At the r²SCAN+rVV10 level, HfGeTe3 (R-3) shows a density of 6.91 g/cm³, a ΔE vs. competing phases of 138 meV/atom and a cohesive energy of the solid of 4.13 eV atom⁻¹. At the r²SCAN+rVV10 level, KH3PO4Cl (P63mc) shows a density of 2.28 g/cm³, a ΔE vs. competing phases of 41 meV/atom and a cohesive energy of the solid of 4.15 eV atom⁻¹. At the r²SCAN+rVV10 level, GeAsH (P213) shows a density of 4.60 g/cm³, a ΔE vs. competing phases of 98 meV/atom and a cohesive energy of the solid of 3.09 eV atom⁻¹. At the r²SCAN level, LiBaSb (P63/mmc) shows a density of 4.58 g/cm³, a ΔE vs. competing phases of -65 meV/atom and a cohesive energy of the solid of 3.20 eV atom⁻¹. According to r²SCAN, MgVN2 (R-3m) has a density of 4.65 g/cm³, a ΔE vs. competing phases of 34 meV/atom, a cohesive energy of the solid of 5.17 eV atom⁻¹ and a DOS(EF) of 0.18 per eV per atom. According to r²SCAN, Hf5Rh2In4 (Pbam) has a density of 11.72 g/cm³, a ΔE vs. competing phases of -28 meV/atom, a cohesive energy of the solid of 5.31 eV atom⁻¹ and a DOS(EF) of 0.24 per eV per atom. According to r²SCAN, NaFeGaF6 (P42nm) has a density of 4.02 g/cm³, a ΔE vs. competing phases of 8 meV/atom and a cohesive energy of the solid of 4.31 eV atom⁻¹. According to r²SCAN+rVV10, Li2LuScTe4 (P-3m1) has a density of 5.86 g/cm³, a ΔE vs. competing phases of 2 meV/atom and a cohesive energy of the solid of 4.18 eV atom⁻¹. At the r²SCAN level, Ba2GdPaO6 (Fm-3m) shows a density of 7.24 g/cm³ and a cohesive energy of the solid of 6.71 eV atom⁻¹. At the r²SCAN+U level, MoTeO6 (R-3) shows a density of 5.50 g/cm³ and a ΔE vs. competing phases of 53 meV/atom. According to r²SCAN, Zr3Nb2Ge3B (Cmc21) has a density of 7.29 g/cm³, a ΔE vs. competing phases of 286 meV/atom, a cohesive energy of the solid of 5.90 eV atom⁻¹ and a DOS(EF) of 0.46 per eV per atom. According to r²SCAN+rVV10, Zr2Se5S (Pm) has a density of 5.40 g/cm³, a ΔE vs. competing phases of 8 meV/atom and a cohesive energy of the solid of 4.85 eV atom⁻¹. In experiments on BeSiN2 (wurtzite, P63mc), the density is 3.24 g/cm³ (X-ray density). At the r²SCAN level, BeSiN2 (Pca21) shows a density of 3.25 g/cm³ and a cohesive energy of the solid of 5.91 eV atom⁻¹. At the r²SCAN+rVV10 level, Ba2SbI (I41/amd) shows a density of 4.88 g/cm³ and a cohesive energy of the solid of 3.83 eV atom⁻¹. At the r²SCAN level, NaAcRe2O6 (Pmn21) shows a density of 9.63 g/cm³, a ΔE vs. competing phases of 108 meV/atom and a cohesive energy of the solid of 5.86 eV atom⁻¹. At the r²SCAN level, BaMn2Sb2 (I4/mmm) shows a density of 5.79 g/cm³, a ΔE vs. competing phases of -98 meV/atom and a cohesive energy of the solid of 3.47 eV atom⁻¹. According to r²SCAN, CaBe(CO3)2 (C2) has a density of 2.22 g/cm³, a ΔE vs. competing phases of 29 meV/atom and a cohesive energy of the solid of 6.03 eV atom⁻¹. At the r²SCAN level, KCu2O3 (I41/amd) shows a density of 4.32 g/cm³, a cohesive energy of the solid of 3.85 eV atom⁻¹ and a DOS(EF) of 0.232 per eV per atom. At the r²SCAN level, KCuSe (P63/mmc) shows a density of 4.18 g/cm³ and a cohesive energy of the solid of 3.23 eV atom⁻¹. At the r²SCAN+rVV10 level, Hg3Cd (P63/mmc) shows a density of 12.86 g/cm³, a cohesive energy of the solid of 0.87 eV atom⁻¹ and a DOS(EF) of 0.36 per eV per atom. According to r²SCAN, Cs3MnH5 (I4/mcm) has a density of 3.49 g/cm³ and a cohesive energy of the solid of 2.14 eV atom⁻¹. According to r²SCAN, TlPb3O4 (P4mm) has a density of 9.19 g/cm³, a ΔE vs. competing phases of 85 meV/atom, a cohesive energy of the solid of 3.78 eV atom⁻¹ and a DOS(EF) of 0.28 per eV per atom. According to PBE, NaYBr4 (P2/m) has a density of 2.50 g/cm³, a ΔE vs. competing phases of 20 meV/atom and a cohesive energy of the solid of 3.59 eV atom⁻¹. At the r²SCAN level, KZnN (I4/mmm) shows a density of 2.93 g/cm³, a ΔE vs. competing phases of 48 meV/atom and a cohesive energy of the solid of 2.46 eV atom⁻¹. At the r²SCAN level, RbK4AlO4 (Pmmn) shows a density of 2.85 g/cm³ and a cohesive energy of the solid of 3.73 eV atom⁻¹. According to r²SCAN+rVV10, LiAlF4 (Cmmm) has a density of 3.19 g/cm³, a ΔE vs. competing phases of 26 meV/atom and a cohesive energy of the solid of 5.14 eV atom⁻¹. At the r²SCAN level, KCd(CO3)F (P-6) shows a density of 3.78 g/cm³ and a cohesive energy of the solid of 4.64 eV atom⁻¹. At the r²SCAN+U level, Sr3Cr4O7 (I4/mmm) shows a density of 4.95 g/cm³, a ΔE vs. competing phases of 258 meV/atom and a DOS(EF) of 0.33 per eV per atom. At the r²SCAN+D4 level, LuOCl (P4/nmm) shows a density of 7.87 g/cm³ and a ΔE vs. competing phases of 60 meV/atom. When CoO2H (R-3m) is measured, the density is 4.6 g/cm³. According to r²SCAN, beta-CoO2H (no spin) has a density of 5.05 g/cm³ and a cohesive energy of the solid of 4.43 eV atom⁻¹. Measurements on V2O5 (Pmmn) find a density of 3.357 g/cm³. According to r²SCAN+U, V2O5 (R3) has a density of 1.74 g/cm³ and a ΔE vs. competing phases of 55 meV/atom. At the r²SCAN level, MnNiAs (P63mc) shows a density of 7.23 g/cm³, a ΔE vs. competing phases of 30 meV/atom and a DOS(EF) of 0.24 per eV per atom.